{"compound": "h-BN", "space_group": "P63/mmc", "system": "at 300 K", "method": "r2SCAN+rVV10", "κ_lat (a axis) [W m-1 K-1]": 290, "lattice thermal conductivity along the b axis [W m-1 K-1]": 290, "lattice thermal conductivity along [001] [W m-1 K-1]": 6.5, "measured": "thermal conductivity = 585 W/(m K) (hexagonal, in the basal plane, bulk, boron-10 isotopically enriched), thermal conductivity = 2.9 W/(m K) (hexagonal (α-BN), along c)"}
{"compound": "tantalum (110) on top of magnesium oxide (110)", "method": "r2SCAN+rVV10", "remark": "this method failed a lab check: a work of adhesion's change between two substrates", "interface separation energy [J m-2]": 2.28, "effective work of adhesion min(W_sep, 2γ_metal) [J m-2]": 2.28, "wetting angle θ [degrees]": 102}
{"compound": "HgCdO2", "space_group": "R-3m", "method": "r2SCAN shifted to the HSE06 gap", "calculated optical absorption onset relative to E_g [eV]": 1.01, "threshold energy for direct absorption of 10 per micrometer [eV]": 3.99, "α at 589 nm (direct transitions only) [per μm]": 0.16, "ideal PCE at 0.5 μm absorber thickness (direct transitions only) [%]": 8.6}
{"compound": "Cs6H5F", "space_group": "C2/m", "method": "r2SCAN+rVV10", "ΔE_hull [meV atom⁻¹]": 8, "atomization energy per atom [eV atom⁻¹]": 2.17, "ρ [g/cc]": 3.79}
{"compound": "orthorhombic Cu2HgSiSe2S2", "space_group": "Fmm2", "method": "HISS", "harmonic mean of the directional hole effective masses [m₀]": 0.473, "energy of mixing ΔE_mix (reference states: Cu2HgSiS4 and Cu2HgSiSe4, both in space group I-42m) [meV atom⁻¹]": 7.134}
{"compound": "BaSiSe3", "space_group": "C2/m", "method": "DFT-HSE06", "clamped-ion dielectric permittivity ε(∞)": 5.41, "refraction index": 2.33, "optical anisotropy Δn": 0.199, "normal-incidence reflectance below the band gap": 0.159, "electronic polarizability volume [Å³ per formula unit]": 20.1}
{"compound": "tetragonal lanthanum nickel silicide (LaNiSi)", "space_group": "I4_1md", "method": "DFT-r2SCAN", "rms atomic displacement of lanthanum per Cartesian direction at 0 K [angstrom]": 0.038, "rms atomic displacement of nickel per Cartesian direction at 0 K [angstrom]": 0.047, "rms atomic displacement of silicon per Cartesian direction at 0 K [angstrom]": 0.053}
{"compound": "monoclinic SrCaLaSbO6", "space_group": "Pc", "method": "DFT-r2SCAN", "rms vibrational amplitude of O in the a direction at 298 K [angstrom]": 0.089, "rms displacement of O along the b axis at 298 K [angstrom]": 0.089, "√⟨u_c²⟩ of O at 298 K [angstrom]": 0.090}
{"compound": "Au5Ag", "space_group": "Cmmm", "system": "+0.5% uniaxial strain along [010]", "method": "DFT-PBEsol", "minimum optical phonon frequency ω_min at the Γ point (imaginary modes negative) [cm-1]": 66.28}
{"compound": "tetragonal intermetallic Lu2Cu2In", "space_group": "P4/mbm", "method": "DFT-r2SCAN", "In 5s electron count per atom (filled states)": 1.1, "centre of gravity of the occupied In 5s states with respect to the Fermi energy [eV]": -5.92, "In 5p electron count per atom (filled states)": 2.5, "centre of gravity of the occupied In 5p states with respect to the Fermi energy [eV]": -2.40}
{"compound": "trigonal Ga2SeS", "space_group": "P-3m1", "system": "evaluated at temperature T = 300 K", "method": "r2SCAN+rVV10", "κ_lat (a axis) [W m-1 K-1]": 28, "lattice thermal conductivity along the b axis [W m-1 K-1]": 28, "lattice thermal conductivity along [001] [W m-1 K-1]": 1.8}
{"compound": "rhombohedral thallium lutetium sulfide (TlLuS2)", "space_group": "R-3m", "method": "DFT-r2SCAN", "wavenumber of the most intense infrared band [cm-1]": 175, "I_IR of the strongest band [km/mol]": 1209, "sum of infrared (IR) band intensities [km/mol]": 1875, "highest longitudinal-optic (LO) polar mode frequency [cm-1]": 289}
{"compound": "Y5LiIn4", "space_group": "P4/mmm", "system": "+0.8% uniaxial strain along [100]", "method": "PET-OMat-S (machine-learned potential)", "volume [Å³/atom]": 26.4}
{"compound": "rhombohedral magnesium nickel cobalt oxide (MgNiCo3O8)", "space_group": "R-3m", "method": "r2SCAN+U", "principal EFG component V_zz at the Mg site [×10²¹ V/m²]": -1.20, "asymmetry parameter of the electric field gradient at Mg": 0.00, "absolute value of the nuclear quadrupole coupling constant of magnesium [MHz]": 5.79, "position of the highest-frequency peak in the magnesium NQR spectrum [MHz]": 1.74, "principal EFG component V_zz at the Ni site [×10²¹ V/m²]": 0.61, "asymmetry parameter of the electric field gradient at Ni": 0.00}
{"compound": "LaZnPO", "space_group": "P4/nmm", "system": "S on P's site, in the growth that favours it most", "method": "r2SCAN with HSE06 band edges", "defect formation energy of the +1 charge state for E_F at the valence band edge [eV]": -0.37, "defect formation energy of the 0 charge state for E_F at the valence band edge [eV]": 1.05}
{"compound": "trigonal Sn2PtS5Se", "space_group": "P3m1", "method": "rVV10", "ΔH_f [eV atom⁻¹]": -0.44}
{"compound": "cubic radium uranium plutonium oxide (Ra2UPuO6)", "space_group": "Fm-3m", "method": "r2SCAN+U", "distance between the nearest uranium and oxygen atoms [angstrom]": 2.16, "distance between the nearest plutonium and oxygen atoms [angstrom]": 2.32, "distance between the nearest radium and oxygen atoms [angstrom]": 3.17}
{"compound": "rhombohedral intermetallic Sc2Co3Ru", "space_group": "R-3m", "method": "DFT-r2SCAN", "calculated electronic band gap [eV]": 0.00}
{"compound": "BaMgO2", "space_group": "P3121", "system": "element: O, temperature: 1200, vacancies: 2", "method": "PET-MAD corrected by r2SCAN+U, by classical dynamics", "remark": "an upper limit", "log₁₀ D*(O) (value or upper bound, 1200 K, 2% O vacancies, MD with a DFT-corrected MLIP) [cm²/s]": -8.27, "log σ_ion (or upper bound) for O at T = 1200 K and 2% O-site vacancy concentration [log₁₀ of S/cm]": -2.90}
{"compound": "Li2MnBr4", "space_group": "Cmmm", "method": "r2SCAN+U shifted to the HSE06 gap", "threshold energy for direct absorption of 1 per micrometer [eV]": 5.32, "calculated optical absorption onset relative to E_g [eV]": 0.79, "threshold energy for direct absorption of 10 per micrometer [eV]": 5.93, "α at 589 nm (direct transitions only) [per μm]": 0.00, "ideal PCE at 0.5 μm absorber thickness (direct transitions only) [%]": 0.0}
{"compound": "orthorhombic strontium calcium magnesium chloride (Sr2CaMgCl8)", "space_group": "Cmmm", "system": "+2% biaxial (100) strain at constant perpendicular cell length", "method": "DFT-r2SCAN", "calculated lowest direct bandgap [eV]": 5.410}
{"compound": "tetradymite (Bi2Te2S)", "space_group": "R-3m", "system": "Pb_Bi defect", "method": "r2SCAN+rVV10 with HSE06 band edges", "(0/-) thermodynamic transition level above the valence band edge [eV]": 0.00, "(0/-) thermodynamic transition level below the conduction band edge [eV]": 0.78}
{"compound": "BaMg9Ga3", "space_group": "C2/m", "method": "DFT-r2SCAN", "volume-normalized absorption cross section of a small nanosphere in water (400–700 nm) [μm²/μm³]": 11, "volume-normalized absorption cross section of a small nanosphere in water (700–1350 nm) [μm²/μm³]": 2.5}
{"compound": "monoclinic scandium tantalate", "space_group": "P2_1/c", "method": "DFT-r2SCAN", "effective hole mass parallel to b [m₀]": 2.0, "hole mass m_h at 7 degrees from [10−1] [m₀]": 2.2, "hole mass m_h at 7 degrees from [101] [m₀]": 3.0}